First-principles data

HSE06 run on Re2GaC (P63/mmc) finished: unit-cell volume (8 atoms) = 98.80 Å³
r2SCAN+rVV10 run on NaIn2PaBr8 (P2/m) finished: unit-cell volume = 432.8 Å³, number of formula units Z = 1
LDA run on Ge3Sn (P3m1) finished: unit-cell volume (8 atoms) = 199.5 Å³
r2SCAN run on Ba2LaIrO6 (C2/m) finished: unit-cell volume = 315.7 Å³, number of atoms in the cell = 20, volume per atom = 15.78 Å³
r2SCAN run on Ca2Zr3O8 (C2/m) finished: unit-cell volume (Z = 2) = 372.1 Å³
r2SCAN run on Mg9In14GeS32 (Cmm2) finished: unit-cell volume (112 atoms) = 2493 Å³
r2SCAN+U+rVV10 run on MnCrHfO7 (P-3) finished: unit-cell volume (Z = 2) = 244.4 Å³
PET-OMat-S (machine-learned potential) run on Sc2InAlN4 (R-3m) finished: unit-cell volume (hexagonal axes) = 267.2 Å³, number of atoms in the cell = 24
r2SCAN run on Pb2Rh2O7 (Fd-3m) finished: unit-cell volume = 1050 Å³, number of formula units Z = 8
HSEsol run on TiRh (P4/mmm) finished: unit-cell volume = 28.50 Å³, number of atoms in the cell = 2, volume per atom = 14.25 Å³
r2SCAN run on Y3ZnGa3Ge2 (P-62m) finished: unit-cell volume = 179.8 Å³, number of formula units Z = 1
r2SCAN run on TiTaPt4Zn2 (P4/mmm) finished: unit-cell volume (Z = 1) = 119.8 Å³
r2SCAN run on RaPt (P63/mmc) finished: unit-cell volume = 129.9 Å³, number of formula units Z = 2
rVV10 run on HfTiSe2Te2 (P3m1) finished: unit-cell volume = 162.5 Å³, number of atoms in the cell = 6
PBEsol run on Cu5S4Te (Cm) finished: unit-cell volume = 360.7 Å³, number of formula units Z = 2
r2SCAN run on B2Al5As4Bi3 (R3m) finished: unit-cell volume (hexagonal axes, Z = 3) = 999.4 Å³, volume per atom = 23.80 Å³
SevenNet-0 (machine-learned potential) run on LiO3Br (R3m) finished: unit-cell volume (hexagonal axes, Z = 3) = 259.0 Å³, volume per atom = 17.26 Å³
r2SCAN run on lithium molybdenum selenide (P63/m) finished: unit-cell volume (Z = 2) = 312.6 Å³
HISS run on BaSrAuAg (F-43m) finished: unit-cell volume (Z = 4) = 508.8 Å³, volume per atom = 31.80 Å³
LDA run on 3R-molybdenum(IV) telluride finished: unit-cell volume (hexagonal axes, Z = 3) = 218.0 Å³
PET-OMat-S (machine-learned potential) run on SrAs2 (P21/m) finished: unit-cell volume = 158.1 Å³, number of formula units Z = 2
MACE-MPA-0 (machine-learned potential) run on Pb2HgSeS2 (C2/c) finished: unit-cell volume (Z = 4) = 671.4 Å³
r2SCAN+rVV10 run on ZrSe2Br2 (C2/m) finished: unit-cell volume (Z = 4) = 550.2 Å³
optB88-vdW run on BaAu4Sb (F-43m) finished: unit-cell volume = 564.9 Å³, number of atoms in the cell = 24